crystal	symmetry	measured	method	orientation-averaged shear modulus G [GPa]	orientation-averaged Young's modulus [GPa]	isotropic Poisson ratio ν	C11 [GPa]	C12 [GPa]	C13 [GPa]
Zr2SnC MAX phase	P63/mmc	Young's modulus 178 GPa (211 MAX phase)	r2SCAN0	89.1	221	0.239	241	74.5	97.3